Simulation summary

formula	symmetry	method	magnetic moment per formula unit [μB]
Li₂ZnNi₃O₈	P2₁3	r2SCAN	0.00
MAX-phase V₂GeC	-	SCAN	0.00
vacancy-ordered double perovskite cesium hexaiodostannate(IV)	-	r²SCAN+rVV10	0.00
Fe₂(C₂O₄)(HPO₄)₂·2H₂O	P1̄	r²SCAN+U+rVV10	0.00
Si₃B₇C₃P₇	R3m	PBE	0.00
LuSF	Pnma	PBE	0.00
Ba2YbNbO6	Fm-3m	r2SCAN	1.0
Ba2TeF2	I4/mmm	r²SCAN+rVV10	0.00
Mo₂Al₃Si	C2	r2SCAN	0.00
LaAuPb	P63mc	r2SCAN	0.00
Sr2LaAlGe2O9	Cmcm	r2SCAN	0.00
Li₂ZnGa	F4̄3m	PBEsol	0.00